Simulation summary

ordered Hf0.5Zr0.5O2 (P-4m2) was studied in DFT (r2SCAN), where its Fröhlich polaron constant α of conduction electrons equals 2.90, its electron polaron binding energy equals 190 meV, its effective mass of the electron polaron equals 1.9 m_0 and its average LO phonon energy equals 63 meV.
Within DFT (r2SCAN), orthorhombic LaCoInGaBi (Pmm2) (2/2 SL) is found to have a DOS within ~0.4 eV of EF of 0.640 states/eV per atom, a GH of 26.79 GPa, an E_VRH of 71.16 GPa, a ν (Hill average) of 0.328, a longitudinal acoustic velocity (polycrystalline average) of 3.591 km s⁻¹ and a speed of sound (shear waves, polycrystal) of 1.816 km s⁻¹.
Within hybrid DFT (HSE06), tetragonal strontium calcium ruthenium sulfide (Sr2CaRuS6) (I4/m) is found to have a lowest optical-branch frequency at the BZ center (negative for an imaginary mode) of -60.11 cm-1.
Within DFT (r2SCAN), tetragonal Ti-Co-Ru-Zn compound TiCoRuZn (P4mm) is found to have a per-atom electron population of the occupied Ti(3d) states of 2.9, a centre of gravity of the occupied Ti 3d states with respect to the Fermi energy of -2.19 eV, a per-atom electron population of the occupied Co(3d) states of 7.9, a centre of gravity of the occupied Co 3d states with respect to the Fermi energy of -1.87 eV, a per-atom electron population of the occupied Ru(4d) states of 7.6 and a centre of gravity of the occupied Ru 4d states with respect to the Fermi energy of -2.23 eV.
Pm-3m VIr3(111) on R-3m PdCoO2(0001) was studied in r2SCAN+rVV10, where its work of separation equals 5.39 J/m2, its shortest film–substrate distance equals 2.68 Å and its contact potential Vc equals 0.77 eV.
Within HSE06 + spin-orbit coupling, electrons in SrYAgSe3 (Cmcm) is found to have a maximum power factor divided by relaxation time at 300 K of 4.2 ×10¹⁰ W/(m K² s), a maximum power factor divided by relaxation time at 600 K of 13 ×10¹⁰ W/(m K² s) and a maximum power factor divided by relaxation time at 900 K of 24 ×10¹⁰ W/(m K² s).
AlGe8Sb (R3m) was studied in r2SCAN+rVV10, where its net magnetization equals 0.00 μB per atom.
tetragonal Hf-Ta-Mn-Ru compound HfTaMnRu (P4mm) was studied in DFT (r2SCAN), where its average partial charge on hafnium by Bader partitioning equals 1.39 e, its average partial charge on tantalum by Bader partitioning equals 0.96 e, its average partial charge on manganese by Bader partitioning equals -0.88 e and its average partial charge on ruthenium by Bader partitioning equals -1.46 e.
tetragonal lanthanum iridium zinc germanide (LaIrZnGe2) (I-4m2) was studied in DFT (r2SCAN), where its Drude plasma frequency equals 3.19 eV, its RMS Fermi velocity equals 3.98 ×10⁵ m/s, its ρ0 × λ equals 21.4 ×10⁻¹⁶ Ω m², its lowest plasma frequency ωp equals 3.03 eV, its Drude plasma energy (maximum over directions) equals 3.48 eV and its electrical resistivity times electron mean free path (ρ·λ) for transport along the best axis equals 19.8 ×10⁻¹⁶ Ω m².
A (100)-oriented surface of tetragonal actinium zinc vanadium nitride (AcZn2VN4) (I-42m) (13.4 Å thick layer) was studied in hybrid DFT (HSE06), where its conduction band minimum below the vacuum level equals 3.97 eV.
amorphous hafnium lutetium aluminum oxynitride (Lu/(Hf+Lu+Al) = 0.12, Al/(Hf+Lu+Al) = 0.05, N/(N+O) = 0.5) was studied in r2SCAN+rVV10 (remark: a learned potential made the glass), where its minimum thermal conductivity at 300 K (Cahill-Pohl model) equals 0.89 W/m-K, its glass-limit thermal conductivity from Cahill's formula for T ≫ ΘD equals 0.98 W/m-K, its longitudinal sound velocity equals 4.80 km s⁻¹ and its shear-wave velocity VS equals 2.49 km s⁻¹.
Within DFT (r2SCAN), rhombohedral gold zinc antimonide (Au2ZnSb) (R-3m) is found to have a Fermi-level density of states g(EF) in the presence of SOC of 0.41 per eV per atom.
BaNiF6(10-10) with a Ba2ZnSb2(010) overlayer was studied in r2SCAN+rVV10, where its work of separation equals 3.39 J/m2, its shortest film–substrate distance equals 1.94 Å and its interfacial dipole shift equals -4.00 eV.
Within DFT (r2SCAN), orthorhombic Ca-Y-Pd-Zn compound CaYPdZn (Amm2) is found to have a mean Ca Bader volume of 14.9 Å3, a mean Y Bader volume of 18.9 Å3, a mean Pd Bader volume of 32.6 Å3 and a mean Zn Bader volume of 28.2 Å3.
Within DFT-PBEsol, tetragonal Ti-Mo-Ir compound TiMo5Ir2 (P-4m2) ([100] axis strained uniaxially by +3%) is found to have a V/N of 15.3 Å^3/atom.
phenacite-type LiZnAsO4 was studied in DFT (r2SCAN), where its V/N equals 12.7 Å^3/atom.
Within r2SCAN+rVV10, a (010)-oriented monoclinic NH4Sn(SO4)F surface (P2_1/c) (outermost layer SnO, subsurface SO, from the bulk band edges) is found to have a conduction band minimum below the vacuum level of 2.15 eV.
LuY3S4 (C2/m) was studied in DFT (r2SCAN), where its formation energy per atom equals -2.21 eV per atom.
KMgSbCl6 (P312) was studied in hybrid DFT (HSE06), where its V/N equals 30.4 Å^3/atom.
Within a dielectric-dependent hybrid + spin-orbit coupling, β-Al1.25Ga0.75O3/β-Ga2O3 on β-AlIn0.25Ga0.75O3(010) is found to have a CBO (β-Ga2O3 relative to β-Al1.25Ga0.75O3) of -1.28 eV, a calculated energy gap of β-Al1.25Ga0.75O3 of 6.47 eV and a calculated energy gap of β-Ga2O3 of 5.11 eV.
Within r2SCAN+rVV10, triclinic SrPb2O2Br2 (P-1) is found to have a V/N of 25.4 Å^3/atom.
Within DFT (r2SCAN), Sc3Hf2Sb3 (P63/mcm) is found to have a D(EF) of 0.49 per eV per atom.
Within DFT (r2SCAN), monoclinic Cu(O2)(SeO3) (P2_1/c) is found to have a smallest oxygen–oxygen separation d_min of 1.20 Å, a closest Se–O contact distance of 1.69 Å and a closest Cu–O contact distance of 1.92 Å.
Within r2SCAN+rVV10, La6Te3SeS2 (C2/m) is found to have a real part of the relative permittivity at 633 nm of -0.74 and an imaginary part of the relative permittivity at 633 nm of 2.9.
tetragonal Pd5GeP (P4/mmm) was studied in DFT (r2SCAN), where its formation energy per atom equals -0.46 eV per atom.
trigonal lithium cerium phosphide (Li2CeP2) (P-3m1) was studied in r2SCAN + spin-orbit coupling (remark: The undoped crystal's own electrons and holes change the coefficient by 10 μV/K or more up to 10¹⁸ per cm³ at 600 K and up to 10¹⁹ at 900 K, and the second set's often at heavier doping and lower temperature too. Those values hang on the gap, and on giving electrons and holes the same relaxation time. r2SCAN usually makes a gap too narrow. HSE06 gives these bands a gap of 1.36 eV), where its Seebeck coefficient along a at zero doping and T = 600 K equals 779 μV K⁻¹, its Seebeck coefficient along a at zero doping and T = 900 K equals 553 μV K⁻¹, its intrinsic c-axis thermopower at 600 K equals 812 μV K⁻¹ and its intrinsic c-axis thermopower at 900 K equals 579 μV K⁻¹.
orthorhombic barium gallium silicide (Ba2Ga3Si) (Fmmm) was studied in DFT (r2SCAN), where its C11 equals 113 GPa, its C12 equals 17.1 GPa, its C13 equals 21.0 GPa, its C22 equals 88.2 GPa, its C23 equals 17.5 GPa and its C33 equals 115 GPa.
Within DFT (r2SCAN), YPd4Sn6 (I-42m) is found to have a Fermi-level density of states g(EF) in the presence of SOC of 0.49 per eV per atom.
hexagonal Mn-In-Al compound MnIn2Al6 (P-62c) was studied in DFT-PBEsol, where its net magnetization equals 0.30 μB per atom.
An aluminum-on-silicon substitution in tetragonal Ag2CdSiTe4 (I-42m) (at the chemical potential limit most favorable to the defect) was studied in r2SCAN+rVV10 with HSE06 band edges, where its E_f(q = 0, EF = E_VBM) equals 0.67 eV and its E_f(q = -1, EF = E_VBM) equals 0.71 eV.
Within r2SCAN+rVV10, orthorhombic Ba(SCN)Cl·H2O (Pnma) (remark: without LO-TO splitting) is found to have a highest optical phonon frequency at Γ of 3640 cm-1.
Within DFT (r2SCAN), Sr3MgIn3 (C2/m) is found to have a per-atom electron population of the occupied In(5s) states of 1.5, a centre of gravity of the occupied In 5s states with respect to the Fermi energy of -5.23 eV, a per-atom electron population of the occupied In(5p) states of 3.1 and a centre of gravity of the occupied In 5p states with respect to the Fermi energy of -1.27 eV.